First-principles data

## orthorhombic Pd4Pt2B (Fddd)
r2SCAN meta-GGA results
permittivity at 633 nm (ε1): -11
permittivity at 633 nm (ε2): 18

## tetragonal VPdAu (I4mm)
r2SCAN meta-GGA results
permittivity at 633 nm (ε1): 0.08
permittivity at 633 nm (ε2): 19

## tetragonal Y2Ni3AgSi4 (P-4m2)
r2SCAN meta-GGA results
permittivity at 633 nm (ε1): -0.55
permittivity at 633 nm (ε2): 13

## cubic V6NiAu (Pm-3)
r2SCAN meta-GGA results
permittivity at 633 nm (ε1): -8.6
permittivity at 633 nm (ε2): 36